First-principles data

Experiment gives CaSi (Cmcm) a heat capacity of 46.42 J/(mol K) (orthorhombic, 298.15 K) and a standard entropy of 45.19 J/(mol K) (orthorhombic, 298.15 K).
Q: What does PET-OMAD-S (machine-learned potential) give for CrB-type calcium monosilicide (CaSi) (Cmcm)?
A: The lowest zone-centre optic mode frequency (negative when imaginary) is 162.9 cm-1, the average linear thermal expansion coefficient at 300 K is 13.48 ×10⁻⁶ K⁻¹, the Grüneisen parameter at 300 K is 1.318, the constant-pressure heat capacity at 300 K is 46.36 J/(mol K) and the entropy at 298.15 K is 55.70 J/(mol K).

Q: What does PBEsol give for CoLiSe₂ (R3̄m)?
A: The lowest zone-centre optic mode frequency (negative when imaginary) is 158.0 cm-1, the average linear thermal expansion coefficient at 300 K is 16.50 ×10⁻⁶ K⁻¹, the Grüneisen parameter at 300 K is 1.220, the constant-pressure heat capacity at 300 K is 94.52 J/(mol K) and the entropy at 298.15 K is 123.76 J/(mol K).